Simulation summary

Calculations on the gold aluminum selenide AuAlSe$_2$ [R-3m, no. 166] with AM05 yield a volume of the unit cell (hexagonal axes) of 276.8 Å³, a number of atoms in the cell of 12 and a volume per atom of 23.07 Å³. Calculations on LiRuO3 [P21/m] with optPBE-vdW yield a unit cell volume (10 atoms) of 117.7 Å³ and a volume per atom of 11.77 Å³. Calculations on the francium indium telluride FrInTe$_2$ [P6$_3$/mmc, no. 194] with r2SCANh yield a cell volume of 307.5 Å³, a number of formula units Z of 2 and a volume per atom of 38.44 Å³. Calculations on the barium iridium fluoride BaIrF$_6$ [R-3, no. 148] with r²SCAN yield a volume of the conventional unit cell (hexagonal axes, Z = 3) of 394.1 Å³. Calculations on SiSn [P-6m2, no. 187] with PET-OMat-S (machine-learned potential) yield a cell volume V of 111.7 Å³, a number of formula units Z of 2 and a volume per atom of 27.92 Å³. With r²SCAN, we obtain for intermetallic Sr$_4$CaMg [P4/mmm, no. 123] a volume of the unit cell (Z = 1) of 287.2 Å³. Calculations on the zirconium vanadium carbide ZrV$_2$C$_2$ [Immm, no. 71] with PET-MAD-S 1.6 (machine-learned potential) yield a unit cell volume of 125.4 Å³ and a number of atoms in the cell of 10. With r2SCAN+SOC, we obtain for Ga4AlP4As [Imm2] a unit-cell volume (20 atoms) of 415.8 Å³. With SevenNet-0 (machine-learned potential), we obtain for the lanthanum germanide La$_2$Ge [P6$_3$/mmc, no. 194] a volume of the conventional unit cell of 172.9 Å³, a number of atoms in the cell of 6 and a volume per atom of 28.82 Å³. With PET-OMat-S (machine-learned potential), we obtain for intermetallic Ag$_3$PtAu$_4$Al$_8$ [P1, no. 1] a cell volume (Z = 1) of 277.0 Å³. With r2SCAN+rVV10, we obtain for intermetallic PdAuBi$_3$ [P2$_1$/m, no. 11] a unit cell volume of 256.9 Å³, a number of atoms in the cell of 10 and a volume per atom of 25.69 Å³. Calculations on intermetallic ScAgLi$_2$ [Fm-3m, no. 225] with GGA-PBEsol (remark: doubtful) yield a cell volume V of 268.1 Å³ and a number of atoms in the cell of 16. Calculations on SrZnSn5 [Cc] with r²SCAN yield a unit cell volume (Z = 4) of 900.8 Å³ and a volume per atom of 32.17 Å³. With vdW-DF3-opt2, we obtain for BaSr3Ni2H8 [Amm2] a conventional cell volume (28 atoms) of 411.8 Å³ and a volume per atom of 14.71 Å³. Calculations on RbBS2 [R-3c] with r²SCAN yield a unit cell volume (hexagonal axes) of 1986 Å³ and a number of atoms in the cell of 72. Calculations on CdSbS2Br [C2/m] with r2SCAN+rVV10 yield a unit cell volume (Z = 4) of 490.4 Å³ and a volume per atom of 24.52 Å³.